Simulation summary

TeSe (Pmmn, #59) was studied in r2SCAN+rVV10, where its energy above the convex hull equals 131 meV/atom, its cohesive energy equals 2.49 eV per atom, its Fermi-level density of states equals 0.15 per eV per atom, its unrenormalised electronic heat capacity coefficient equals 0.70 mJ/(mol K²), its theoretical density equals 5.07 g cm⁻³ and its ΔEf with SOC equals 0.109 eV per atom.

Within r2SCAN+rVV10, Pr2BC (C2/m) is found to have an energy above the convex hull of 0.0 meV/atom, a Fermi-level density of states of 0.60 per eV per atom, an unrenormalised electronic heat capacity coefficient of 5.64 mJ/(mol K²) and a theoretical density of 5.64 g cm⁻³.

OsPtRbO6 (Imma, #74) was studied in r²SCAN, where its energy above the convex hull equals 47 meV/atom, its cohesive energy equals 4.60 eV per atom, its Fermi-level density of states equals 0.37 per eV per atom, its unrenormalised electronic heat capacity coefficient equals 7.92 mJ/(mol K²), its theoretical density equals 7.36 g cm⁻³ and its ΔEf with SOC equals -1.106 eV per atom.

Within r²SCAN, La2Pd4ZnP3 (P-4m2) is found to have an energy above the convex hull of 91 meV/atom, a cohesive energy of 4.61 eV per atom, a Fermi-level density of states of 0.46 per eV per atom, an unrenormalised electronic heat capacity coefficient of 10.8 mJ/(mol K²) and a theoretical density of 7.91 g cm⁻³.

Within r²SCAN, Cu2Pd8Ge (C2/m, #12) is found to have an energy above the convex hull of 37 meV/atom, a cohesive energy of 4.22 eV per atom, a Fermi-level density of states of 0.66 per eV per atom, an unrenormalised electronic heat capacity coefficient of 16.9 mJ/(mol K²) and a theoretical density of 11.08 g cm⁻³.

Ag3La2 (I4/mmm, #139) was studied in r²SCAN, where its energy above the convex hull equals 47 meV/atom, its cohesive energy equals 3.53 eV per atom, its Fermi-level density of states equals 0.76 per eV per atom, its unrenormalised electronic heat capacity coefficient equals 8.90 mJ/(mol K²) and its theoretical density equals 7.83 g cm⁻³.

Within r²SCAN, BaLaPt10 (Pmmm) is found to have an energy above the convex hull of 0.0 meV/atom, a cohesive energy of 5.93 eV per atom, a Fermi-level density of states of 0.65 per eV per atom, an unrenormalised electronic heat capacity coefficient of 18.4 mJ/(mol K²), a theoretical density of 16.2 g cm⁻³ and a ΔEf with SOC of -0.671 eV per atom.

Within r²SCAN, MgPd4PtSb (P4/mmm) is found to have an energy above the convex hull of 12 meV/atom, a cohesive energy of 4.28 eV per atom, a Fermi-level density of states of 0.27 per eV per atom, an unrenormalised electronic heat capacity coefficient of 4.55 mJ/(mol K²), a theoretical density of 10.79 g cm⁻³ and a ΔEf with SOC of -0.507 eV per atom.

Sr8As2P3 (Cmmm, #65) was studied in r2SCAN+rVV10, where its energy above the convex hull equals 77 meV/atom, its cohesive energy equals 3.68 eV per atom, its Fermi-level density of states equals 0.19 per eV per atom, its unrenormalised electronic heat capacity coefficient equals 5.9 mJ/(mol K²) and its theoretical density equals 3.82 g cm⁻³.

Ti2Mo5 (R-3m) was studied in r²SCAN, where its energy above the convex hull equals 17 meV/atom, its cohesive energy equals 5.49 eV per atom, its Fermi-level density of states equals 0.74 per eV per atom, its unrenormalised electronic heat capacity coefficient equals 12.11 mJ/(mol K²) and its theoretical density equals 8.74 g cm⁻³.

Rh7La3B2 (I4/mmm, #139) was studied in r²SCAN, where its energy above the convex hull equals 72 meV/atom, its cohesive energy equals 5.86 eV per atom, its Fermi-level density of states equals 0.68 per eV per atom, its unrenormalised electronic heat capacity coefficient equals 19.2 mJ/(mol K²) and its theoretical density equals 9.47 g cm⁻³.

Within r²SCAN, InCuHfMg (P4mm, #99) is found to have an energy above the convex hull of 74 meV/atom, a cohesive energy of 3.74 eV per atom, a Fermi-level density of states of 0.58 per eV per atom, an unrenormalised electronic heat capacity coefficient of 5.44 mJ/(mol K²), a theoretical density of 8.41 g cm⁻³ and a ΔEf with SOC of -0.152 eV per atom.

Within r²SCAN, Ir9FeV2 (P4/mmm, #123) is found to have an energy above the convex hull of 8 meV/atom, a cohesive energy of 6.91 eV per atom, a Fermi-level density of states of 0.64 per eV per atom, an unrenormalised electronic heat capacity coefficient of 18.0 mJ/(mol K²), a theoretical density of 18.89 g cm⁻³ and a ΔEf with SOC of -0.399 eV per atom.

Sc2Cu3Au (P4mm) was studied in r²SCAN, where its energy above the convex hull equals 30 meV/atom, its cohesive energy equals 4.27 eV per atom, its Fermi-level density of states equals 0.34 per eV per atom, its unrenormalised electronic heat capacity coefficient equals 4.80 mJ/(mol K²), its theoretical density equals 8.38 g cm⁻³ and its ΔEf with SOC equals -0.418 eV per atom.

Within r²SCAN, Mn4Ti3Ge4 (Immm, #71) is found to have an energy above the convex hull of 128 meV/atom, a cohesive energy of 4.24 eV per atom, a Fermi-level density of states of 0.54 per eV per atom, an unrenormalised electronic heat capacity coefficient of 14.1 mJ/(mol K²) and a theoretical density of 6.51 g cm⁻³.

Zr2In9 (P-3m1) was studied in r²SCAN, where its energy above the convex hull equals 24 meV/atom, its cohesive energy equals 3.23 eV per atom, its Fermi-level density of states equals 0.48 per eV per atom, its unrenormalised electronic heat capacity coefficient equals 12.3 mJ/(mol K²) and its theoretical density equals 7.62 g cm⁻³.

CuSc3C2 (P6_3/mmc, #194) was studied in r²SCAN, where its energy above the convex hull equals 127 meV/atom, its cohesive energy equals 5.63 eV per atom, its Fermi-level density of states equals 0.06 per eV per atom, its unrenormalised electronic heat capacity coefficient equals 0.78 mJ/(mol K²) and its theoretical density equals 4.05 g cm⁻³.

SnAg2Li3Br8 (R3m, #160) was studied in r2SCAN+rVV10, where its energy above the convex hull equals 82 meV/atom, its cohesive energy equals 2.91 eV per atom, its Fermi-level density of states equals 0.18 per eV per atom, its unrenormalised electronic heat capacity coefficient equals 5.9 mJ/(mol K²), its theoretical density equals 4.43 g cm⁻³ and its ΔEf with SOC equals -1.012 eV per atom.

Within r²SCAN, IrNi2La2 (Immm, #71) is found to have an energy above the convex hull of 29 meV/atom, a cohesive energy of 5.33 eV per atom, a Fermi-level density of states of 0.91 per eV per atom, an unrenormalised electronic heat capacity coefficient of 10.75 mJ/(mol K²), a theoretical density of 9.91 g cm⁻³ and a ΔEf with SOC of -0.465 eV per atom.

Within r²SCAN, ordered Nb7W0.5Mo0.5 (Cmmm, #65) is found to have an energy above the convex hull of 8 meV/atom, a cohesive energy of 6.50 eV per atom, a Fermi-level density of states of 1.20 per eV per atom, an unrenormalised electronic heat capacity coefficient of 22.72 mJ/(mol K²), a theoretical density of 9.27 g cm⁻³ and a ΔEf with SOC of -0.016 eV per atom.

Within r²SCAN, In5AgBa (P4/mmm, #123) is found to have an energy above the convex hull of 142 meV/atom, a cohesive energy of 2.66 eV per atom, a Fermi-level density of states of 0.49 per eV per atom, an unrenormalised electronic heat capacity coefficient of 8.05 mJ/(mol K²) and a theoretical density of 6.99 g cm⁻³.

SnRh5YP2 (P4/mmm, #123) was studied in r²SCAN, where its energy above the convex hull equals 0.0 meV/atom, its cohesive energy equals 5.54 eV per atom, its Fermi-level density of states equals 0.29 per eV per atom, its unrenormalised electronic heat capacity coefficient equals 6.12 mJ/(mol K²), its theoretical density equals 9.40 g cm⁻³ and its ΔEf with SOC equals -0.937 eV per atom.

Zn2La2Ca (Cmcm, #63) was studied in r²SCAN, where its energy above the convex hull equals 50 meV/atom, its cohesive energy equals 2.80 eV per atom, its Fermi-level density of states equals 1.05 per eV per atom, its unrenormalised electronic heat capacity coefficient equals 12.35 mJ/(mol K²) and its theoretical density equals 5.30 g cm⁻³.

Within r²SCAN, Mg9Sc2La (R-3m, #166) is found to have an energy above the convex hull of 50 meV/atom, a cohesive energy of 2.31 eV per atom, a Fermi-level density of states of 0.81 per eV per atom, an unrenormalised electronic heat capacity coefficient of 22.8 mJ/(mol K²) and a theoretical density of 2.50 g cm⁻³.